Task: estimate the PET-MAD, on structures that it relaxed and DFT didn't result for the (11-20) surface plane of Mg2NiSi (P63/mmc, #194) (remark: on (11−20), with the saddle 0.23 eV below the gas).
Answer: H2 dissociation barrier starting from the gas-phase molecule, with energies and relaxed structures from a machine-learned interatomic potential 0.00 eV